HSEsol run on Ba8Sb5Te (No. 82), neutral N interstitial, supercell size: 28 atoms finished: density of states within about 0.4 eV of the Fermi level = 0.552 states/eV per atom
rev-vdW-DF2 run on pyrite-type palladium diselenide, vanadium dopant on a Pd site, 1 in every 8 substituted finished: density of states within about 0.4 eV of the Fermi level = 0.626 states/eV per atom
optB88-vdW run on ZrV4Mo (No. 216) finished: density of states within about 0.4 eV of the Fermi level = 1.288 states/eV per atom
hybrid DFT (HSE06) run on antiperovskite Ti3InC finished: density of states within about 0.4 eV of the Fermi level = 0.468 states/eV per atom
DFT-LDA run on RhNiSi3Ge (Cm) (remark: doubtful: the average over energy may be far from the value at the Fermi level itself, and can even change the other way) finished: density of states within about 0.4 eV of the Fermi level = 0.277 states/eV per atom
DFT-LDA run on V2Al3 (No. 12) finished: density of states within about 0.4 eV of the Fermi level = 0.513 states/eV per atom
vdW-DF3-opt1 run on TaVSn2 (No. 107) finished: density of states within about 0.4 eV of the Fermi level = 0.801 states/eV per atom, energy of mixing from VSn and TaSn in the I4/mmm structure = 16.94 meV/atom
AM05 run on Sr2PtAuIn12 (I4/mmm) finished: density of states within about 0.4 eV of the Fermi level = 0.319 states/eV per atom